Q: What does r²SCAN+rVV10 give for Ce5AmP6 [C2/m, No. 12]?
A: The unit cell volume (Z = 2) is 605.3 Å³.

Task: estimate the r²SCAN+D3(BJ)-ATM result for La2HfSn2 [Immm, No. 71].
Answer: unit cell volume 298.8 Å³ and number of formula units Z 2

Task: estimate the PBEsol result for Mg2ZnHgS4 [P-42m].
Answer: unit-cell volume (8 atoms) 178.3 Å³

Task: estimate the r2SCAN result for Zr7P4 [C2/m].
Answer: unit cell volume 822.8 Å³ and number of atoms in the cell 44

Q: What does HSE12s give for RhCuAl2 [P63mc, No. 186]?
A: The unit cell volume (Z = 2) is 114.6 Å³.

Q: What does r2SCAN give for VMn2Co5 [I4/mmm, No. 139]?
A: The unit-cell volume (16 atoms) is 189.0 Å³.

Task: estimate the MACE-MPA-0 (machine-learned potential) result for MnFePtCo5 [Pmmm].
Answer: conventional cell volume 96.80 Å³, number of formula units Z 1 and volume per atom 12.10 Å³

Task: estimate the PBE result for TiPtPd2Ge2 [P2/m].
Answer: unit cell volume (Z = 2) 188.3 Å³

Q: What does r²SCAN+rVV10 give for Cs2SrHg2I6 [C2/m]?
A: The unit cell volume (Z = 2) is 1018 Å³ and the volume per atom is 46.28 Å³.

Q: What does r²SCAN+D3(BJ) give for SiGeBi2Te6 [P31m, No. 157]?
A: The unit cell volume (10 atoms) is 338.7 Å³.

Q: What does r2SCAN give for K2Li2PbO4 [P-1, No. 2]?
A: The conventional cell volume is 280.8 Å³ and the number of formula units Z is 2.

Q: What does PBEsol give for Mg2Si [P-62m]?
A: The unit cell volume (9 atoms) is 173.9 Å³ and the volume per atom is 19.32 Å³.

Task: estimate the r2SCAN result for Ca2YPt [Amm2].
Answer: cell volume V 258.2 Å³ and number of atoms in the cell 8

Q: What does r2SCAN give for PdAu [Imma, No. 74]?
A: The volume of the conventional unit cell is 259.4 Å³ and the number of atoms in the cell is 16.

Q: What does r2SCAN give for petedunnite (CaZnSi2O6) [C2/c, No. 15]?
A: The unit-cell volume (Z = 4) is 444.0 Å³.

Q: What does PET-MAD-S 1.6+D3(BJ) (machine-learned potential) give for SrPbF4 [P4/nmm, No. 129]?
A: The volume of the conventional unit cell is 191.9 Å³, the number of formula units Z is 2 and the volume per atom is 15.99 Å³.

Q: What does rVV10 give for SnMoS4 [R3m, No. 160]?
A: The volume of the conventional unit cell (hexagonal axes) is 374.0 Å³ and the number of formula units Z is 3.

Task: estimate the r²SCAN+rVV10 result for Bi9I2 [P21/m].
Answer: unit-cell volume 816.2 Å³ and number of formula units Z 2

Q: What does GFN1-xTB (tight binding) give for CoSi [Fm-3m]?
A: The cell volume V is 104.4 Å³ and the number of atoms in the cell is 8.

Q: What does PBEsol give for AlInGa2N2As2 [Pm, No. 6]?
A: The unit cell volume is 137.6 Å³, the number of formula units Z is 1 and the volume per atom is 17.20 Å³.

Q: What does HISS+SOC give for NbAl3 [Pm-3m, No. 221]?
A: The cell volume V is 62.12 Å³ and the number of formula units Z is 1.

Q: What does MACE-MPA-0+D3(BJ) (machine-learned potential) give for Al2TeSe [R3m]?
A: The unit cell volume (hexagonal axes) is 326.7 Å³, the number of formula units Z is 3 and the volume per atom is 27.22 Å³.

Q: What does PBEsol give for IrSn2 [Fm-3m, No. 225]?
A: The cell volume V is 255.6 Å³ and the number of atoms in the cell is 12.

Q: What does PBEsol give for Cd4Au4In3Sn [P-43m, No. 215]?
A: The conventional cell volume (Z = 1) is 272.5 Å³ and the volume per atom is 22.71 Å³.

Task: estimate the r²SCAN+SOC result for ScPdAg [Cmcm].
Answer: cell volume (Z = 4) 209.9 Å³

Task: estimate the r2SCAN result for Li2NdSn [Fm-3m, No. 225].
Answer: unit cell volume (16 atoms) 329.4 Å³

Q: What does r2SCAN give for CaC2As2 [Pm, No. 6]?
A: The unit cell volume (Z = 12) is 1066 Å³.

Task: estimate the PBE+U result for Ag2Co2Si2O7 [Ama2].
Answer: cell volume V 690.0 Å³, number of formula units Z 4 and volume per atom 13.27 Å³

Task: estimate the r²SCAN+D4 result for ScOBr [Pmmn].
Answer: unit cell volume 122.2 Å³ and number of formula units Z 2

Task: estimate the HSE12s+SOC result for BaIr2Cu [R3m, No. 160].
Answer: unit cell volume (hexagonal axes) 270.8 Å³ and number of atoms in the cell 12

Q: What does r2SCAN give for Sc4CuGaO [Cmcm]?
A: The volume of the unit cell (28 atoms) is 496.4 Å³ and the volume per atom is 17.73 Å³.

Q: What does MACE-MPA-0+D3(BJ) (machine-learned potential) give for K2CuIrH6 [P-3m1, No. 164]?
A: The volume of the unit cell (Z = 1) is 132.3 Å³.